DFT results

| crystal | space group | case | functional | remark | result | observed |
|---|---|---|---|---|---|---|
| amorphous In–Zn–Mg–O (19 at.% In, 18.1 at.% Zn, 8.1 at.% Mg and 54.8 at.% O) | - | - | r2SCAN+rVV10 | a learned potential made the glass | dens. 5.748 g/cm³; E 104.888 GPa; average number of nearest neighbors per cation 4.752; mean bond distance 2.069 angstrom; formation energy E_f -1.849 eV per atom | - |
| CaLa2Ni2 | P4/mbm | - | r2SCAN | elastically unstable | crystallographic density D_x 5.78 g/cm³ | - |
| CuTa₂S₆ | C2/m, No. 12 | - | r2SCAN+rVV10 | - | crystallographic density D_x 5.87 g/cm³ | - |
| FeRhAl₂ | P4/mmm, No. 123 | - | r2SCAN | - | crystallographic density D_x 6.85 g/cm³; energy relative to competing phases 45 meV/atom; cohesive energy (E_coh) 4.98 eV per atom; D(E_F) 0.40 per eV per atom | - |
| amorphous Si–Al–O–N (29.8 at.% Si, 11 at.% Al, 24.8 at.% O and 34.3 at.% N) | - | - | r2SCAN+rVV10 | a learned potential made the glass | mass density ρ_m 2.94 g/cm³ | - |
| Tm₂MgSe₄ spinel | - | - | r2SCAN+rVV10 | - | crystallographic density D_x 5.99 g/cm³; energy relative to competing phases 0 meV/atom | - |
| PbSrSc₄O₈ | P3̄1m, No. 162 | - | HSE06 | - | crystallographic density D_x 4.313 g/cm³; mean nearest-neighbour distance 2.072 angstrom; a 5.759 angstrom; c-axis length 8.078 angstrom; mean distance between the lead site and the 12 closest atoms 3.187 angstrom | - |
| MgV₃O₄ | P4̄m2, No. 115 | - | r2SCAN | - | crystallographic density D_x 5.13 g/cm³; energy relative to competing phases 53 meV/atom; cohesive energy (E_coh) 5.77 eV per atom | - |
| LaAgO₂ | R3̄m, No. 166 | - | r2SCAN | - | crystallographic density D_x 5.96 g/cm³; energy relative to competing phases 22 meV/atom; cohesive energy (E_coh) 5.48 eV per atom | - |
| cubic CdSe | F4̄3m, No. 216 | - | r2SCAN | - | crystallographic density D_x 5.52 g/cm³; cohesive energy (E_coh) 2.57 eV per atom | density = 5.74 g/cm³ (zincblende, 300 K); CdSe (P63mc): cohesive energy = 484 kJ/mol (heats of formation) |
| Ta₂VRh | P4/mmm, No. 123 | - | r2SCAN | - | crystallographic density D_x 13.7 g/cm³ | - |
| hexagonal FeInO3 | P63/mmc | - | r2SCAN+rVV10 | - | crystallographic density D_x 6.24 g/cm³; energy relative to competing phases 16 meV/atom; cohesive energy (E_coh) 5.03 eV per atom | - |
| Nb6PdPt | Pm-3 | - | r2SCAN | - | crystallographic density D_x 10.30 g/cm³; energy relative to competing phases 24 meV/atom; cohesive energy (E_coh) 6.36 eV per atom; D(E_F) 1.06 per eV per atom | - |
| amorphous Si–Al–O–N (28 at.% Si, 10.9 at.% Al, 38.5 at.% O and 22.6 at.% N) | - | - | r2SCAN+rVV10 | a learned potential made the glass | mass density ρ_m 2.74 g/cm³ | - |
| Mg2GaO4 | I4/mmm | - | r2SCAN | - | crystallographic density D_x 4.026 g/cm³; mean nearest-neighbour distance 1.894 angstrom; a 3.779 angstrom; c-axis length 10.53 angstrom; mean distance between the gallium site and the 6 closest atoms 1.908 angstrom | - |
| NpO₃ | R3̄c, No. 167 | - | r2SCAN | - | crystallographic density D_x 7.02 g/cm³; energy relative to competing phases 33 meV/atom; cohesive energy (E_coh) 6.16 eV per atom | - |
| amorphous GeAsS (atomic ratio Ge:As:S = 6:15:79) | - | - | r2SCAN+rVV10 | a learned potential made the glass | mass density ρ_m 2.51 g/cm³ | - |
| CaCu(SeO₃)₂ | C2/c, No. 15 | - | r2SCAN+U | - | crystallographic density D_x 4.19 g/cm³; energy relative to competing phases 4 meV/atom | - |
| MnVF₄ | Cmmm, No. 65 | - | r2SCAN+U | - | crystallographic density D_x 3.91 g/cm³; energy relative to competing phases 3 meV/atom | - |
| Ca₂Mn₂SbAsH₂ | P4mm, No. 99 | superlattice period 1 + 1 | PBEsol | not the ground state | crystallographic density D_x 5.155 g/cm³; mean nearest-neighbour distance 2.343 angstrom; a 3.874 angstrom; c-axis length 8.344 angstrom; average bond length from As to its 4 closest atoms 2.388 angstrom; average bond length from Sb to its 4 closest atoms 2.561 angstrom | - |
| Pt₂MoO₇ | P2₁/c, No. 14 | - | PBEsol | - | crystallographic density D_x 9.09 g/cm³; energy relative to competing phases 37 meV/atom | - |
| MgGa₃₆N₃₆ | P3m1, No. 156 | nonmagnetic calculation | r2SCAN | - | crystallographic density D_x 6.01 g/cm³; cohesive energy (E_coh) 4.34 eV per atom; D(E_F) 0.039 per eV per atom | - |
| TiSn₂NbSe₃S₅ | Pm, No. 6 | - | r2SCAN+D3(BJ) | - | crystallographic density D_x 4.681 g/cm³; mean nearest-neighbour distance 2.504 angstrom; a 5.950 angstrom; lattice parameter b 3.579 angstrom; c-axis length 12.92 angstrom; angle β between the conventional lattice vectors a and c 90.59 deg | - |
| Mn₃Ge | I4mm, No. 107 | - | r2SCAN | - | crystallographic density D_x 7.16 g/cm³ | - |